Formula  Space group  Theory  Result
Er3Os4Ge13  Pm-3n  r2SCAN meta-GGA  mean net atomic charge of Er from Bader analysis 1.70 e; mean net atomic charge of Os from Bader analysis -1.02 e; mean net atomic charge of Ge from Bader analysis -0.08 e
ScPtGa  Pnma  r2SCAN meta-GGA  mean net atomic charge of Sc from Bader analysis 1.65 e; mean net atomic charge of Pt from Bader analysis -1.83 e; mean net atomic charge of Ga from Bader analysis 0.18 e
Nb2RuB2  P4/mbm  r2SCAN meta-GGA  mean net atomic charge of Nb from Bader analysis 1.38 e; mean net atomic charge of Ru from Bader analysis -0.65 e; mean net atomic charge of B from Bader analysis -1.05 e
LiGdAu2  P63/mmc  r2SCAN meta-GGA  mean net atomic charge of Li from Bader analysis 0.86 e; mean net atomic charge of Gd from Bader analysis 1.65 e; mean net atomic charge of Au from Bader analysis -1.26 e
Ag3SbF8  C222  r²SCAN+rVV10  mean net atomic charge of Ag from Bader analysis 0.75 e; mean net atomic charge of Sb from Bader analysis 3.39 e; mean net atomic charge of F from Bader analysis -0.70 e
PdN4H12I8  P2_1/m  r²SCAN+rVV10  mean net atomic charge of Pd from Bader analysis 0.77 e; mean net atomic charge of N from Bader analysis -1.09 e; mean net atomic charge of H from Bader analysis 0.43 e; mean net atomic charge of I from Bader analysis -0.19 e
CrNi5Ir6  C2/m  r2SCAN meta-GGA  mean net atomic charge of Cr from Bader analysis 1.08 e; mean net atomic charge of Ni from Bader analysis 0.28 e; mean net atomic charge of Ir from Bader analysis -0.41 e
CaPtAl6  P4/mmm  r2SCAN meta-GGA  mean net atomic charge of Ca from Bader analysis 1.36 e; mean net atomic charge of Al from Bader analysis 0.55 e